Simulation summary

At the r²SCAN+U level, Ba₂CoNbO₆ [#12] shows a unit cell volume (Z = 4) of 550.0 Å³.

According to r2SCAN, Cs₂Rb₂KCuBi₂ [#166] has a volume of the unit cell (hexagonal axes) of 1035 Å³, a number of formula units Z of 3 and a volume per atom of 43.10 Å³.